Calculated properties

Compound, Space group, Functional, Remark, Result
Pd-Co-Al compound Pd6CoAl2, "Fmmm, no. 69", HSE12, not the ground state; doubtful, unit cell volume 516.9 Å³; number of atoms in the cell 36
zirconium vanadium telluride ZrVTe8, "P422, no. 89", PBE, -, unit cell volume (10 atoms) 314.9 Å³; volume per atom 31.49 Å³
orthorhombic perovskite BTO, -, MS2, -, unit cell volume 129.4 Å³; number of formula units Z 2
cesium calcium hydride CsCa2H5, "I4/mcm, no. 140", r2SCAN, -, unit cell volume (32 atoms) 579.8 Å³
chalcopyrite copper aluminium diselenide, -, MS2, -, unit cell volume 342.4 Å³; number of atoms in the cell 16; volume per atom 21.40 Å³
Li4Re4O8BrF15, "Pm, no. 6", r²SCAN+rVV10, -, unit cell volume (Z = 1) 425.6 Å³
potassium copper zirconium selenide KCuZrSe3, "Cmcm, no. 63", r2SCAN, -, unit cell volume 584.2 Å³; number of atoms in the cell 24; volume per atom 24.34 Å³
Fe-Co compound FeCo3, "Pmmm, no. 47", EAM (force field), -, unit cell volume 44.92 Å³; number of atoms in the cell 4
Mn4Co8Ge3Si, "R-3m, no. 166", r2SCAN, -, unit cell volume (hexagonal axes) 544.0 Å³; number of formula units Z 3; volume per atom 11.33 Å³
barium strontium hafnium sulfide BaSrHfS4, "Cmmm, no. 65", PBEsol, -, unit cell volume (28 atoms) 724.6 Å³
zirconium niobium carbide Zr4NbC4, "I4/m, no. 87", PET-OMat-S (machine-learned potential), -, unit cell volume 253.1 Å³; number of atoms in the cell 18; volume per atom 14.06 Å³
Ta-Rh compound Ta4Rh, "I4/m, no. 87", optB88-vdW, -, unit cell volume (Z = 2) 172.8 Å³